FeHfNaH6 in F-43m was studied in DFT-r2SCAN, where its atomic volume equals 7.5 Å3/atom.